formula, space group, method, result
NpFe2CaO6, "P1, No. 1", r²SCAN+U shifted to the HSE06 gap, refractive index at long wavelengths 2.32; electronic permittivity 5.39; refractive index at 589 nm 2.32; birefringence at long wavelengths 0.191; birefringence at 589 nm 0.722; onset of direct absorption at 1 per μm 1.79 eV
Cu2Al2SeS3, C2, r²SCAN shifted to the HSE06 gap, refractive index at long wavelengths 2.41; electronic permittivity 5.81; refractive index at 589 nm 2.53; birefringence at long wavelengths 0.025; birefringence at 589 nm 0.027; Abbe number 15
SrFeF5, P21/c, r²SCAN+U shifted to the HSE06 gap, refractive index at long wavelengths 1.54; electronic permittivity 2.36; refractive index at 589 nm 1.55; birefringence at long wavelengths 0.029; birefringence at 589 nm 0.031; Abbe number 50
Ag2ErTbSe4, "Cmm2, No. 35", r²SCAN shifted to the HSE06 gap, refractive index at long wavelengths 2.75; electronic permittivity 7.57; refractive index at 589 nm 3.07; birefringence at long wavelengths 0.076; birefringence at 589 nm 0.038; onset of direct absorption at 1 per μm 2.33 eV
AmGa4La3O12, "Pm, No. 6", r²SCAN shifted to the HSE06 gap, refractive index at long wavelengths 1.98; electronic permittivity 3.92; refractive index at 589 nm 2.01; birefringence at long wavelengths 0.022; birefringence at 589 nm 0.027; Abbe number 50
C10H20Cl2CuN4O10, "P-1, No. 2", r²SCAN+rVV10 shifted to the HSE06 gap, refractive index at long wavelengths 1.67; electronic permittivity 2.80; refractive index at 589 nm 1.70; birefringence at long wavelengths 0.288; birefringence at 589 nm 0.315; Abbe number 36
ScBa3As3, "P21/c, No. 14", r²SCAN+rVV10 shifted to the HSE06 gap, refractive index at long wavelengths 2.73; electronic permittivity 7.47; refractive index at 589 nm 3.51; birefringence at long wavelengths 0.101; birefringence at 589 nm 0.466; onset of direct absorption at 1 per μm 1.97 eV
Pa2BiRb3O9, "P-3m1, No. 164", r²SCAN shifted to the HSE06 gap+SOC, refractive index at long wavelengths 2.10; electronic permittivity 4.40; refractive index at 589 nm 2.20; birefringence at long wavelengths 0.007; birefringence at 589 nm 0.010; Abbe number 12
Ba2SbAt, "R-3m, No. 166", r²SCAN+rVV10 shifted to the HSE06 gap, refractive index at long wavelengths 2.52; electronic permittivity 6.37; refractive index at 589 nm 2.99; birefringence at long wavelengths 0.028; birefringence at 589 nm 0.089; onset of direct absorption at 1 per μm 1.67 eV
Sr2CeTcO6, P21/c, r²SCAN shifted to the HSE06 gap, refractive index at long wavelengths 2.21; electronic permittivity 4.89; refractive index at 589 nm 2.34; birefringence at long wavelengths 0.005; birefringence at 589 nm 0.006; onset of direct absorption at 1 per μm 2.87 eV
NaCmSe2, R-3m, r²SCAN+rVV10 shifted to the HSE06 gap, refractive index at long wavelengths 2.46; electronic permittivity 6.04; refractive index at 589 nm 2.66; birefringence at long wavelengths 0.180; birefringence at 589 nm 0.274; onset of direct absorption at 1 per μm 2.68 eV
scheelite-type OsRbO4, -, r²SCAN shifted to the HSE06 gap, refractive index at long wavelengths 1.88; electronic permittivity 3.52; refractive index at 589 nm 1.89; birefringence at long wavelengths 0.062; birefringence at 589 nm 0.074; onset of direct absorption at 1 per μm 1.94 eV
HfAuF6, "I4/mmm, No. 139", r²SCAN shifted to the HSE06 gap, refractive index at long wavelengths 1.53; electronic permittivity 2.34; refractive index at 589 nm 1.61; birefringence at long wavelengths 0.063; birefringence at 589 nm 0.161; onset of direct absorption at 1 per μm 2.54 eV
TiRhAs, F-43m, r²SCAN shifted to the HSE06 gap, refractive index at long wavelengths 3.99; electronic permittivity 15.9; refractive index at 589 nm 5.02; onset of direct absorption at 1 per μm 2.37 eV; calculated onset above band gap 0.74 eV; onset of direct absorption at 10 per μm 2.43 eV
TcMgCeN3, "P21/m, No. 11", r²SCAN shifted to the HSE06 gap, refractive index at long wavelengths 4.49; electronic permittivity 20.1; refractive index at 589 nm 3.91; birefringence at long wavelengths 1.458; birefringence at 589 nm 1.093; onset of direct absorption at 1 per μm 0.99 eV
Lu4Te4O26S4, "P-1, No. 2", r²SCAN shifted to the HSE06 gap, refractive index at long wavelengths 1.80; electronic permittivity 3.22; refractive index at 589 nm 1.82; birefringence at long wavelengths 0.090; birefringence at 589 nm 0.102; Abbe number 41
WO9S2, "P21/c, No. 14", r²SCAN+rVV10 shifted to the HSE06 gap, refractive index at long wavelengths 1.76; electronic permittivity 3.11; refractive index at 589 nm 1.79; birefringence at long wavelengths 0.088; birefringence at 589 nm 0.093; Abbe number 41
C4H10CaN2O5, "P-1, No. 2", r²SCAN+rVV10 shifted to the HSE06 gap, refractive index at long wavelengths 1.61; electronic permittivity 2.58; refractive index at 589 nm 1.62; birefringence at long wavelengths 0.104; birefringence at 589 nm 0.110; Abbe number 63
Sn5MnBr12, "C2/m, No. 12", r²SCAN+U+rVV10 shifted to the HSE06 gap, refractive index at long wavelengths 2.27; electronic permittivity 5.17; refractive index at 589 nm 2.41; birefringence at long wavelengths 0.091; birefringence at 589 nm 0.104; Abbe number 12
Ba2BiGaO6, R-3m, r²SCAN shifted to the HSE06 gap, refractive index at long wavelengths 2.09; electronic permittivity 4.37; refractive index at 589 nm 2.20; birefringence at long wavelengths 0.007; birefringence at 589 nm 0.009; onset of direct absorption at 1 per μm 2.59 eV
RbMn5S8, P1, r²SCAN shifted to the HSE06 gap, refractive index at long wavelengths 3.21; electronic permittivity 10.3; refractive index at 589 nm 3.21; birefringence at long wavelengths 0.258; birefringence at 589 nm 0.714; onset of direct absorption at 1 per μm 1.16 eV
Ce3LiSiS7, "P63, No. 173", r²SCAN shifted to the HSE06 gap, refractive index at long wavelengths 2.31; electronic permittivity 5.34; refractive index at 589 nm 2.39; birefringence at long wavelengths 0.001; birefringence at 589 nm 0.005; Abbe number 20
RhGdSr3O6, "R-3c, No. 167", r²SCAN shifted to the HSE06 gap, refractive index at long wavelengths 2.05; electronic permittivity 4.22; refractive index at 589 nm 2.10; birefringence at long wavelengths 0.118; birefringence at 589 nm 0.132; Abbe number 29
MgCu2O4, "I41/a, No. 88", r²SCAN shifted to the HSE06 gap, refractive index at long wavelengths 2.76; electronic permittivity 7.60; refractive index at 589 nm 3.21; birefringence at long wavelengths 0.525; birefringence at 589 nm 0.663; onset of direct absorption at 1 per μm 2.31 eV